First-principles data

With r2SCAN+rVV10, we obtain for silicon-carbon-nitrogen glass (77 at.% Si, 15 at.% C and 8 at.% N, ρ = 2.484 g/cm³) (remark: a learned potential made the glass) an elastic modulus (E) of 151.198 GPa, an avg. bond length of 2.162 Å, a formation energy of 0.096 eV atom⁻¹ and a hydrostatic pressure of -3.344 GPa.
Calculations on YGe$_2$ [Cmmm] with r²SCAN yield an elastic modulus (E) of 83.4 GPa, a Poisson's ratio of 0.32, a crystallographic density D$_x$ of 6.07 g/cm³ and a modulus of hydrostatic compression of 74.9 GPa.